Simulation summary

* WMo in R-3m: DFT-PBE unit cell volume (hexagonal axes) 98.58 Å³, number of atoms in the cell 6
* LiHgPS₄ in I4̄, tetragonal: BEEF-vdW unit cell volume (14 atoms) 342.5 Å³
* Cu2MnGeS2Te2 in Fmm2: SevenNet-l3i5 (machine-learned potential) cell volume (Z = 4) 747.6 Å³, volume per atom 23.36 Å³
* Co₅B₂P in I4/mcm, tetragonal: r2SCAN+rVV10 cell volume V 289.3 Å³, number of formula units Z 4
* Ta₂O₃F₄ in Cmcm, orthorhombic: r2SCAN+rVV10 unit cell volume (36 atoms) 485.6 Å³
* SiSI₂ in C2/m, monoclinic: rev-vdW-DF2 (remark: doubtful) unit cell volume (16 atoms) 511.7 Å³, volume per atom 31.98 Å³
* Ta₄NiGa in P4/mcc, tetragonal: DFT-r2SCAN unit cell volume 193.9 Å³, number of formula units Z 2, volume per atom 16.16 Å³
* LaTa3O9 in P4/mmm: DFT-r2SCAN cell volume (13 atoms) 184.2 Å³
* La₄O in Pm3̄m, cubic: optB88-vdW cell volume (Z = 1) 139.3 Å³
* TaPd₂Au in Fmmm, orthorhombic: EAM (force field) conventional cell volume (16 atoms) 260.8 Å³
* chi-phase Hf₅Re₂₄: DFT-r2SCAN volume of the unit cell (58 atoms) 917.0 Å³, volume per atom 15.81 Å³
* TlSmSe₂ in R3̄m, rhombohedral: r2SCAN+rVV10 cell volume (hexagonal axes) 356.8 Å³, number of atoms in the cell 12
* Li₄Fe₃VO₈ in R3̄m, rhombohedral: r2SCAN+U unit cell volume (hexagonal axes, 48 atoms) 435.8 Å³, volume per atom 9.080 Å³
* shandite-type Rh₃Sn₂S₂: r2SCAN+rVV10 unit cell volume (hexagonal axes, Z = 3) 368.3 Å³, volume per atom 17.54 Å³
* Nb4InC2As in P-6m2: DFT-r2SCAN cell volume 121.1 Å³, number of atoms in the cell 8, volume per atom 15.14 Å³
* cubic CoGe: DFT-PBE volume of the unit cell (8 atoms) 99.62 Å³